{"formula": "MgSTe3Zn3", "sg": "Pmm2", "xc": "r²SCAN", "volume of the conventional unit cell [Å³]": 217.2, "number of formula units Z": 1, "volume per atom [Å³]": 27.15}
{"formula": "Hf3MnPt12", "sg": "P4/mmm", "xc": "r²SCAN", "unit-cell volume [Å³]": 253.1, "number of formula units Z": 1}
{"formula": "Co3FePd", "sg": "P21/m", "xc": "GGA-PBEsol", "volume of the conventional unit cell [Å³]": 115.6, "number of formula units Z": 2, "volume per atom [Å³]": 11.56}
{"formula": "ReCoBe4", "sg": "F-43m", "xc": "r²SCAN", "unit cell volume (24 atoms) [Å³]": 219.1}
{"formula": "LiPO3", "sg": "Cc", "xc": "r2SCAN+rVV10", "unit cell volume (20 atoms) [Å³]": 270.0}
{"formula": "rock-salt NaBr", "sg": "Fm-3m", "xc": "PW91", "cell volume V (8 atoms) [Å³]": 219.2, "volume per atom [Å³]": 27.40}
{"formula": "Mn2Hg2SeTe3", "sg": "P3m1", "xc": "MACE-MPA-0 (machine-learned potential)", "remark": "not the ground state", "unit-cell volume (8 atoms) [Å³]": 269.9}
{"formula": "CaNaP", "sg": "P4/nmm", "xc": "r²SCAN", "volume of the unit cell [Å³]": 169.7, "number of atoms in the cell": 6}